Q: What does r2SCAN+rVV10 give for C7H5F2NO (P2_1)?
A: The number of electrons in occupied 2p states per C atom is 2.6, the VBM-referenced center of mass of the occupied C 2p partial DOS is -5.09 eV, the number of electrons in occupied 1s states per H atom is 0.7, the VBM-referenced center of mass of the occupied H 1s partial DOS is -6.16 eV, the number of electrons in occupied 2p states per O atom is 4.7 and the VBM-referenced center of mass of the occupied O 2p partial DOS is -3.19 eV.